DFT results

| formula | symmetry | system | theory | remark | result |
|---|---|---|---|---|---|
| hexagonal Co6LaAs4 | #187 | - | DFT (r2SCAN) | - | modulus of elasticity in shear 76.1 GPa; elastic modulus 184 GPa; Poisson's ratio (μ) 0.21; ρ 8.50 g/cm3; bulk modulus (K) 103 GPa; A_U 0.11 |
| pyrochlore Ta2Ca2O7 | - | electron transport | r²SCAN+SOC | - | maximum power factor divided by relaxation time at 300 K 12 ×10¹⁰ W/(m K² s); maximum power factor divided by relaxation time at 600 K 22 ×10¹⁰ W/(m K² s); maximum power factor divided by relaxation time at 900 K 25 ×10¹⁰ W/(m K² s) |
| tetragonal Au2CdI4 | #82 | - | r²SCAN+rVV10 | - | E(VB) − E(VB−1) 0.00 eV |
| tetragonal Al6Ni3CoTi2 | #107 | - | DFT (r2SCAN) | - | calculated electronic band gap 0.00 eV |
| orthorhombic Au2La3N | #63 | - | DFT (r2SCAN) | - | bulk modulus B 66 GPa |
| orthorhombic Al2Ga2NiY | #63 | - | DFT (r2SCAN) | - | cell volume per atom 17.0 Å3/atom |
| tetragonal ordered NaMgAs0.5P0.5 | #99 | - | DFT (r2SCAN) | - | √⟨u_c²⟩ of Na at 298 K 0.129 Å; rms displacement of Na perpendicular to c at 298 K 0.199 Å; √⟨u_c²⟩ of Mg at 298 K 0.117 Å; rms displacement of Mg perpendicular to c at 298 K 0.094 Å; √⟨u_c²⟩ of As at 298 K 0.098 Å; rms displacement of As perpendicular to c at 298 K 0.096 Å |
| Fm-3m Pt(111) on Fm-3m PbPo(111) | - | - | r²SCAN+rVV10 | this method failed a lab check: work of separation | work of separation W_sep 1.51 J m⁻² |
| orthorhombic Ir3TiZr2 | #74 | - | DFT (r2SCAN) | - | cell volume per atom 16.6 Å3/atom |
| rhombohedral BiIn2Te | #166 | - | DFT (LDA) | - | formation enthalpy -0.13 eV per atom |
| rhombohedral Zr3S2SeTe3 | #146 | - | r²SCAN+D3(BJ) | - | formation enthalpy -1.41 eV per atom |
| tetragonal Cu2Rh5Mn | #139 | (100) biaxial strain, ε = +1.6% | DFT-PBEsol | - | net magnetic moment μ 0.23 μB per atom |
| monoclinic UY2Rb3Te6 | #12 | - | r²SCAN+rVV10 | - | net magnetic moment μ 0.25 μB per atom |
| trigonal Ag2RbFrTe2 | #164 | - | DFT (r2SCAN) | - | cell volume per atom 36.8 Å3/atom |
| TlAgPaTe3 | Cmcm | - | r²SCAN+rVV10 shifted to the HSE06 gap | - | calculated absorption onset relative to the band gap 0.19 eV; optical absorption edge at 10 μm⁻¹ (direct transitions only) 3.14 eV; direct contribution to the absorption coefficient at 589 nm 1.2 per μm; photovoltaic efficiency limit of a 0.5 μm film from direct optical transitions 16.7 % |
| triclinic C8H5Cl2NO2S4 | #2 | - | r²SCAN+rVV10 | - | 2p orbital population per C atom (occupied states) 2.5; occupied C 2p band center relative to the valence band maximum -5.90 eV; 1s orbital population per H atom (occupied states) 0.7; occupied H 1s band center relative to the valence band maximum -5.56 eV; 2p orbital population per O atom (occupied states) 4.6; occupied O 2p band center relative to the valence band maximum -4.20 eV |
| trigonal GaNiCsF6 | #149 | - | r²SCAN+U | - | convex hull distance ΔE_hull 39 meV per atom; ρ 4.00 g/cm3 |
| rhombohedral BaSc3B4O12 | #155 | - | DFT (r2SCAN) | - | phonon band center 488 cm⁻¹; Debye temperature from the mean phonon frequency 937 K; largest phonon DOS gap 176 cm⁻¹; vibrational zero-point energy 90.8 meV per atom; constant-volume specific heat capacity at 298 K 0.652 J/(g K) |
| BaAu2F12 | P-4m2 | - | r²SCAN+rVV10 shifted to the HSE06 gap | - | optical absorption edge at 1 μm⁻¹ (direct transitions only) 4.13 eV; calculated absorption onset relative to the band gap 0.14 eV; optical absorption edge at 10 μm⁻¹ (direct transitions only) 4.35 eV; direct contribution to the absorption coefficient at 589 nm 0.00 per μm; photovoltaic efficiency limit of a 0.5 μm film from direct optical transitions 0.0 % |
| hexagonal Na2Se2 | #194 | - | r²SCAN+rVV10 and r²SCAN | - | frequency of the most intense Raman mode 252 cm⁻¹; Raman peak area percent (strongest line) 57; Raman scattering efficiency S of the strongest mode 13000 ×10⁻⁹ per cm per sr; Raman scattering efficiency dS/dΩ summed over all modes 23000 ×10⁻⁹ per cm per sr; directionally averaged high-frequency permittivity 5.06 |
| monoclinic Cu2RuCa3 | #11 | - | DFT (r2SCAN) | - | ρ 4.05 g/cm3; E_hull (compound itself excluded from the hull) 37 meV per atom; energy of cohesion 3.43 eV per atom; density of states at the Fermi level 0.45 per eV per atom |
| orthorhombic AlScGe(100) slab | #63 | 9.8 Å thin film | hybrid DFT (HSE06) | - | work function 3.88 eV |
| monoclinic NbCsS3 | #11 | - | r²SCAN+rVV10 shifted to the HSE06 gap | - | calculated absorption onset relative to the band gap 0.10 eV; photovoltaic efficiency limit of a 0.5 μm film from direct optical transitions 28.7 % |
| α-CrSr2O4 | - | - | r²SCAN+U | - | net magnetic moment μ 0.00 μB per atom |